## SnGe2Te4 (C2/m)
r²SCAN+rVV10 results
DOS(E_F) (with SOC): 0.38 per eV per atom

## Pd2Au5In4 (P2/m)
r²SCAN results
DOS(E_F) (with SOC): 0.22 per eV per atom

## CsCl-type NpAs (Pm-3m)
r²SCAN results
DOS(E_F) (with SOC): 0.94 per eV per atom

## Ca2Au3Ga2 (Cmcm)
r²SCAN results
DOS(E_F) (with SOC): 0.37 per eV per atom

## Sc4GeC2Sb (P-6m2)
r²SCAN results
DOS(E_F) (with SOC): 0.30 per eV per atom

## BaIr2As2 (I4/mmm)
r²SCAN results
DOS(E_F) (with SOC): 0.55 per eV per atom

## Au2Ga13 (P-1)
r²SCAN results
DOS(E_F) (with SOC): 0.35 per eV per atom

## Au8InAl2 (C2/m)
r²SCAN results
DOS(E_F) (with SOC): 0.23 per eV per atom

## ScMg2ZrCu2Au2 (P-4m2)
r²SCAN results
DOS(E_F) (with SOC): 0.59 per eV per atom

## CoIr3 (Cmmm)
r²SCAN results
DOS(E_F) (with SOC): 0.97 per eV per atom
binding energy per atom relative to free atoms (SOC included): 5.94 eV per atom

## Rh2PtSn4 (C2/m)
r²SCAN results
DOS(E_F) (with SOC): 0.33 per eV per atom

## Ag2CuUCl8 (P2/m)
r²SCAN+rVV10 results
DOS(E_F) (with SOC): 0.29 per eV per atom

## Au2Cl13 (P-1)
r²SCAN+rVV10 results
DOS(E_F) (with SOC): 0.36 per eV per atom

## Y2Pt6GaB (R-3m)
r²SCAN results
DOS(E_F) (with SOC): 0.19 per eV per atom

## Zr10Ga3Sb3 (P-62m)
r²SCAN results
DOS(E_F) (with SOC): 0.47 per eV per atom

## Mn5Ni8Sn3 (R-3m)
r²SCAN results
DOS(E_F) (with SOC): 0.57 per eV per atom

## YCoSn2 (Cmcm)
r²SCAN results
DOS(E_F) (with SOC): 0.40 per eV per atom

## CaHg2 (P6/mmm)
r²SCAN results
DOS(E_F) (with SOC): 0.41 per eV per atom

## LaPt2Au10 (Fmmm)
r²SCAN results
DOS(E_F) (with SOC): 0.36 per eV per atom

## RhPdPt2 (P4/mmm)
r²SCAN results
DOS(E_F) (with SOC): 1.26 per eV per atom

## MnTaS4 (Pmn21)
r²SCAN+rVV10 results
DOS(E_F) (with SOC): 0.31 per eV per atom
binding energy per atom relative to free atoms (SOC included): 4.91 eV per atom

## Y4PdPt3 (Pm)
r²SCAN results
DOS(E_F) (with SOC): 0.59 per eV per atom

## TaMo2Fe9 (R-3m)
r²SCAN results
DOS(E_F) (with SOC): 0.81 per eV per atom

## shandite-type Ni3Sn2S2
r²SCAN results
DOS(E_F) (with SOC): 0.40 per eV per atom

## Y2UN3 (Immm)
r²SCAN results
DOS(E_F) (with SOC): 0.37 per eV per atom

## Ti2RhPt6 (C2/m)
r²SCAN results
DOS(E_F) (with SOC): 0.71 per eV per atom
binding energy per atom relative to free atoms (SOC included): 5.79 eV per atom

## AgSn2Bi (R-3m)
r²SCAN+rVV10 results
DOS(E_F) (with SOC): 0.46 per eV per atom

## La5PdTe2 (Pbam)
r²SCAN+rVV10 results
DOS(E_F) (with SOC): 1.20 per eV per atom

## Y6Ge3TeS2 (C2/m)
r²SCAN+rVV10 results
DOS(E_F) (with SOC): 0.15 per eV per atom

## CaPt2As2 (P4/nmm)
r²SCAN results
DOS(E_F) (with SOC): 0.52 per eV per atom

## Hf2Pt9Au (P4/mmm)
r²SCAN results
DOS(E_F) (with SOC): 0.65 per eV per atom

## La2Au4Ga3Si (P-4m2)
r²SCAN results
DOS(E_F) (with SOC): 0.43 per eV per atom